{"formula": "InB3Sb4", "sg": "Cm, No. 8", "xc": "PBEsol", "lowest q = 0 optical phonon frequency ν_opt (minus sign if imaginary) [cm⁻¹]": 27.56}
{"formula": "AlB2-type CaSi2", "xc": "r2SCAN", "luminous transmittance of a 10 nm thick film [%]": 62, "hyperbolic bandwidth [eV]": 0.00, "⟨ε_2^inter⟩ (800–2500 nm)": 33}
{"formula": "Ca2AuCu3Ge4", "sg": "P-4m2", "case": "Pt substituting for Au, 1 in 4", "xc": "r²SCAN+SOC", "mean density of states in a window of roughly ±0.4 eV centred on E_F [states/eV per atom]": 0.359}
{"formula": "NiNb", "sg": "P21/m, No. 11", "measured": "NiNb (amorphous): Young's modulus = 132 GPa (298 K)", "xc": "PET-OMat-S (machine-learned potential)", "Voigt–Reuss–Hill shear modulus [GPa]": 58.78, "aggregate Young's modulus Y (VRH) [GPa]": 159.3, "VRH Poisson's ratio": 0.355, "polycrystalline longitudinal sound velocity [km/s]": 5.467, "shear sound speed (polycrystalline) [km/s]": 2.595, "Debye temperature from elastic constants [K]": 357.1}
{"formula": "usovite (Al2MgCaBa2F14)", "case": "electrons", "xc": "HSE06+SOC", "thermopower at 300 K for a doping level of 1e+18 cm⁻³ [μV K⁻¹]": -406, "thermopower at 300 K for a doping level of 1e+19 cm⁻³ [μV K⁻¹]": -215, "thermopower at 300 K for a doping level of 1e+20 cm⁻³ [μV K⁻¹]": -71}
{"formula": "Ga8Zn2Pt", "sg": "C2/m, No. 12", "xc": "r2SCAN", "Drude plasma energy ħΩ_p [eV]": 5.50, "RMS Fermi velocity [×10⁵ m/s]": 8.47, "bulk resistivity × electron mean free path [×10⁻¹⁶ Ω m²]": 14.8, "ħω_p,min [eV]": 4.30, "largest principal value of ω_p [eV]": 6.70, "product of resistivity and electron mean free path along the most favourable axis [×10⁻¹⁶ Ω m²]": 11.0}
{"formula": "ZrBaO3", "sg": "I4/mcm, No. 140", "case": "+2.25% shear strain between [100] and [001]", "xc": "DD-r²SCANH", "lowest photon energy hν with α ≥ 10 μm⁻¹ [eV]": 6.091, "reflectance at 589 nm [%]": 12.27, "RI at 589 nm": 2.078, "k at 589 nm": 0.000, "RI at 193 nm": 2.733, "k at 193 nm": 0.275}
{"formula": "monoclinic CuF2", "xc": "r²SCAN+U", "rigidity modulus [GPa]": 32, "Young's modulus E [GPa]": 87}
{"formula": "Pt2RhIr3", "sg": "P3m1, No. 156", "xc": "MACE-MPA-0 (machine-learned potential)", "formation energy [eV per atom]": 0.1}
{"formula": "zircon-type ZrSiO4", "case": "defect pair of aluminum on the silicon site and nitrogen on the oxygen site", "xc": "r2SCAN", "remark": "the host may rearrange around Al_Si–N_O(+2)", "E_bind (positive means attraction) for Al_Si⁻ + N_O³⁺ -> (Al_Si–N_O)²⁺ [eV]": 3.17}
{"formula": "Cd2GeSiAs4", "sg": "I-4", "case": "O on As's site, in the growth that favours it most", "xc": "r²SCAN+rVV10 with HSE06 band edges", "defect formation energy ΔH_D,q (q = +1, E_F = E_V) [eV]": 2.27, "defect formation energy ΔH_D,q (q = 0, E_F = E_V) [eV]": 2.54, "defect formation energy ΔH_D,q (q = -1, E_F = E_V) [eV]": 2.93}
{"formula": "C8H10N2", "sg": "P21/c", "xc": "r2SCAN", "band gap E_g neglecting spin-orbit coupling (r2SCAN) [eV]": 6.46}
{"formula": "RuFeBaAs2", "sg": "I-4m2, No. 119", "xc": "r2SCAN", "cell volume per atom [Å³ per atom]": 21}
{"formula": "a-Si0.6Al0.32Y0.08O1.543N0.171", "xc": "a learned potential", "density ρ [g/cm^3]": 2.733, "number density of atoms [atoms/nm³]": 74.828, "coordination number averaged over all cations": 4.267}
{"formula": "BeCN2", "sg": "I-4m2, No. 119", "case": "-2% uniaxial strain along [001]", "xc": "PET-OMat-S (machine-learned potential)", "lowest q = 0 optical phonon frequency ν_opt (minus sign if imaginary) [cm⁻¹]": 362.2}
{"formula": "GdO2H2Cl", "sg": "P21/m, No. 11", "xc": "r2SCAN", "magnetic moment per atom [μB per atom]": 0.0}
{"formula": "CrZnP2O7", "sg": "P-1, No. 2", "xc": "HSE06", "calculated E_g [eV]": 3.6}
{"formula": "InBr2", "sg": "Pnna", "xc": "r²SCAN+rVV10", "formation energy [eV per atom]": -0.9}
{"formula": "Ir(111) coating on fluorite-structured CdF2(111)", "xc": "r²SCAN+rVV10", "equilibrium interface separation d_eq [angstrom]": 2.13}
{"formula": "Yb4YO(BO3)3", "sg": "Cm", "xc": "r2SCAN", "formation energy [eV per atom]": -3.1}
{"formula": "PaGeV2O8", "sg": "Cmm2", "xc": "r²SCAN+U shifted to the HSE06 gap", "index of refraction for a-polarized light (589 nm)": 2.40, "refractive index at 589 nm for light polarized along b": 2.34, "index of refraction for c-polarized light (589 nm)": 2.43}
{"formula": "Zn2AgBO4", "sg": "I-42m, No. 121", "xc": "r²SCAN+SOC", "remark": "The undoped crystal's own electrons and holes change the coefficient by 10 μV/K or more up to 10¹⁹ per cm³ at 900 K, and the second set's often at heavier doping and lower temperature too. Those values hang on the gap, and on giving electrons and holes the same relaxation time. r2SCAN usually makes a gap too narrow. HSE06 gives these bands a gap of 2.09 eV", "intrinsic σ/τ at 600 K [×10¹⁸ per Ω m s]": 0.0013, "intrinsic σ/τ at 900 K [×10¹⁸ per Ω m s]": 0.045}
{"formula": "WC-type TaN", "case": "diffusion of interstitial fluorine", "xc": "r2SCAN", "remark": "In r2SCAN a form with the displaced host atom further from the guest, or the host further rearranged, lies up to 1.2 eV below the lowest compact form", "migration barrier along [0 0 1] [eV]": 3.80, "upper bound on the 3D migration barrier [eV]": 4.88}
{"formula": "Ni2TiLa", "sg": "Amm2, No. 38", "xc": "PBEsol", "⟨v_F⟩ [10⁵ m/s]": 2.401, "Voigt–Reuss–Hill shear modulus [GPa]": 19.53, "aggregate Young's modulus Y (VRH) [GPa]": 54.02, "Drude plasma energy ħω_p averaged over directions [eV]": 3.509, "directionally averaged resistivity–mean free path product [10⁻¹⁶ Ω m²]": 11.90, "VRH Poisson's ratio": 0.383}
{"formula": "CaSc2TiO6", "sg": "R3", "case": "Sc vacancy, site 3a at 0 0 0.72", "xc": "r²SCAN with HSE06 band edges", "remark": "further charges may be stable", "number of unpaired spins in charge state +3": 0.00, "number of unpaired spins in charge state +2": 1, "number of unpaired spins in charge state +1": 2, "number of unpaired spins in charge state 0": 1, "number of unpaired spins in charge state -3": 0.00}
{"formula": "PtBa2Se", "sg": "P4/mmm, No. 123", "xc": "r²SCAN+rVV10", "E_hull [meV/atom]": 100, "cohesion energy [eV per atom]": 4.84, "density ρ [g/cm^3]": 6.68, "DFT+SOC formation energy [eV per atom]": -1.473}
{"formula": "YCaP2", "sg": "R-3m, No. 166", "xc": "r2SCAN", "cell volume per atom [Å³ per atom]": 24}
{"formula": "HfTiMn4", "sg": "R3m", "case": "double counting: fixed, bands: pbesol, kelvin: 600", "xc": "PBEsol+DMFT at 600 K with a fixed double counting, paramagnetic", "band gap of the paramagnetic state from DMFT [eV]": 0.0, "DMFT mass renormalization": 2.37, "γ_DMFT per f.u. [mJ/(mol K²)]": 74.3, "max. long-lived local moment m_z (DMFT, PM phase) [μ_B]": 1.30, "largest equal-time local moment along one axis in DMFT [μ_B]": 2.44}
{"formula": "a-(ZrO2)0.5(SiO2)0.337(Y2O3)0.163", "xc": "r²SCAN+rVV10", "remark": "a learned potential made the glass; this method failed its lab check; its conductivities tend to be low", "Allen–Feldman thermal conductivity κ_AF at T = 100 K [W/m-K]": 0.437, "Allen–Feldman thermal conductivity κ_AF at T = 150 K [W/m-K]": 0.602, "Allen–Feldman thermal conductivity κ_AF at T = 200 K [W/m-K]": 0.716, "Allen–Feldman thermal conductivity κ_AF at T = 250 K [W/m-K]": 0.795, "Allen–Feldman thermal conductivity κ_AF at T = 400 K [W/m-K]": 0.921, "Allen–Feldman thermal conductivity κ_AF at T = 500 K [W/m-K]": 0.960}
{"formula": "Au2KRb3Sb2", "sg": "Pm, No. 6", "xc": "HSE06", "calculated smallest direct band-gap energy E_g,dir [eV]": 1.58, "calculated band-gap energy (incl. SOC) [eV]": 1.51, "calculated direct gap E_g,dir with spin-orbit coupling included [eV]": 1.51}
{"formula": "SnZnCs2", "sg": "Cmcm, No. 63", "case": "temperature: 300, doping: 20", "xc": "r²SCAN's bands with HSE06's correction to the gap (with spin-orbit coupling)", "calculated band gap with SOC (negative for band overlap) [eV]": 1.06}
{"formula": "UPa3K4Se8", "sg": "R-3m, No. 166", "xc": "r²SCAN+rVV10", "average partial charge on potassium by Bader partitioning [e]": 0.79, "average partial charge on protactinium by Bader partitioning [e]": 1.87, "average partial charge on uranium by Bader partitioning [e]": 1.76, "average partial charge on selenium by Bader partitioning [e]": -1.32}